We ran r²SCAN on Zr2Mn3Ir (R-3m) (remark: metallic, and in good metals electrons carry most of the heat) and found that its B/G is 1.42, its longitudinal sound velocity v$_{L}$ is 5.21 km/s, its transverse sound velocity is 3.14 km/s, its mean sound velocity v$_{m}$ is 3.47 km/s, its Debye temperature is 407 K and its lower limit of lattice thermal conductivity is 0.99 W m⁻¹ K⁻¹.

We ran r²SCAN on delta-TiH$_{2}$ (Fm$\bar{3}$m, #225) (+2% [110] uniaxial strain, lateral dimensions fixed) and found that its near-Fermi-level density of states (DOS, window half-width ≈ 0.2 eV) is 0.534 states/eV per atom, its average v$_{F}$ is 1.985 10⁵ m/s, its E(ε) − E(0) is 0.446 meV atom⁻¹ and its axial stress under uniaxial loading (tensile positive) is 2.074 GPa.